{"formula": "ordered Cd2Se0.5S0.5Po", "sg": "I-4, tetragonal", "xc": "PET-MAD-S 1.6 (machine-learned potential)", "isotropic aggregate V_S [km s⁻¹]": 1.440, "Debye characteristic temperature from elastic data [K]": 151.9}
{"formula": "Zr5CrSb2", "sg": "I4/mcm, tetragonal", "case": "121Sb Mössbauer spectroscopy", "xc": "r²SCAN", "isomeric shift of Sb referred to InSb [mm/s]": 2.08, "antimony nuclear quadrupole coupling e²Qq [mm/s]": 5.55, "Sb-site V_zz [×10²¹ V/m²]": -12.7, "(V_xx − V_yy)/V_zz at the Sb site": 0.97}
{"formula": "Bi4B6O15", "sg": "C2/c, monoclinic", "xc": "r2SCAN shifted to the HSE06 gap", "589 nm refractive index along an indicatrix axis inclined at 43° to a": 2.16, "refractive index at 589 nm for light polarized along b": 2.17, "principal refractive index at 589 nm (axis inclined 35° to c)": 2.18}
{"formula": "Ruddlesden–Popper bilayer strontium ruthenate", "sg": "Ccce, orthorhombic", "xc": "r²SCAN", "⟨q_Bader⟩(Sr) [e]": 1.61, "⟨q_Bader⟩(Ru) [e]": 1.83, "⟨q_Bader⟩(O) [e]": -1.21}
{"formula": "BaAg10In2", "sg": "Fmmm", "xc": "r²SCAN", "Ag–Ag nearest-neighbor distance [angstrom]": 2.80, "In–In nearest-neighbor distance [angstrom]": 2.82, "minimum Ba–Ag interatomic distance [angstrom]": 3.47}
{"formula": "CaSn(BO3)2", "sg": "R-3", "case": "Be on B's site", "xc": "r2SCAN with HSE06 band edges", "number of unpaired electrons per defect of charge +2": 1, "number of unpaired electrons per defect of charge +1": 0.00, "number of unpaired electrons per defect of charge 0": 1, "number of unpaired electrons per defect of charge -1": 0.00}
{"formula": "Zr3NbC2N2", "sg": "P-6m2, hexagonal", "case": "(11-20)-oriented surface, 7.9 Å film", "xc": "PET-OMat-S (machine-learned potential)", "γ_surf [J/m2]": 2.47}
{"formula": "lead polonide", "sg": "Fm-3m, cubic", "case": "free holes", "xc": "HSE06 + spin-orbit coupling", "thermoelectric power (TEP) at room temperature with doping of 1e+18 per cubic centimetre [uV/K]": 68, "thermoelectric power (TEP) at room temperature with doping of 1e+19 per cubic centimetre [uV/K]": 91, "thermoelectric power (TEP) at room temperature with doping of 1e+20 per cubic centimetre [uV/K]": 104, "thermoelectric power (TEP) at room temperature with doping of 1e+21 per cubic centimetre [uV/K]": 29}
{"formula": "zinc-blende cadmium selenide", "case": "-3% biaxial strain in the (110) plane", "xc": "LDA", "computed minimum vertical band gap [eV]": 0.222, "measured": "unstrained CdSe (zincblende, F-43m): band gap = 1.67 eV"}
{"formula": "ZnAl4S7", "sg": "Pmn21, orthorhombic", "case": "at 600 K", "xc": "r2SCAN+rVV10", "lattice thermal conductivity κ_L [W/m-K]": 1.6, "lattice thermal conductivity κ_pure of isotopically pure material [W/m-K]": 1.7, "phonon thermal conductivity for a grain size of 100 nm [W/m-K]": 1.3, "phonon thermal diffusivity [mm²/s]": 1.0, "isochoric heat capacity per unit volume [MJ/(m³ K)]": 1.64, "C_v-weighted anharmonic phonon linewidth as % of frequency": 3.2}
{"formula": "fergusonite-type neodymium tantalate", "case": "at 300 K", "xc": "r²SCAN", "lattice thermal conductivity κ_L [W/m-K]": 4.5, "lattice thermal conductivity κ_pure of isotopically pure material [W/m-K]": 4.5, "phonon thermal conductivity for a grain size of 100 nm [W/m-K]": 3.3, "phonon thermal diffusivity [mm²/s]": 1.9, "isochoric heat capacity per unit volume [MJ/(m³ K)]": 2.40, "C_v-weighted anharmonic phonon linewidth as % of frequency": 2.6}
{"formula": "Fe2RhI8", "sg": "Cm", "xc": "r2SCAN+U+rVV10", "ΔE_f [eV atom⁻¹]": -0.26}
{"formula": "Ti4Mg3", "sg": "P6/mmm", "xc": "PBEsol", "lowest zone-centre optic mode frequency (negative when imaginary) [cm^-1]": 32.30}
{"formula": "AuSb2O6", "sg": "P42/mnm, tetragonal", "xc": "r²SCAN", "g(E_F) [per eV per atom]": 0.16}
{"formula": "Li3YIn2S6", "sg": "C2/m, monoclinic", "case": "(131)-oriented surface, atoms: as cut, against: water", "xc": "HSE06, as a correction to r2SCAN+rVV10", "E_vac − E_VBM (HSE06) [eV]": 5.48, "surface electron affinity (EA) from the HSE06 hybrid functional [eV]": 2.60}
{"formula": "Sr2AgPtO6", "sg": "P21/c, monoclinic", "xc": "r²SCAN", "density of states at the Fermi level with spin-orbit coupling [per eV per atom]": 0.36}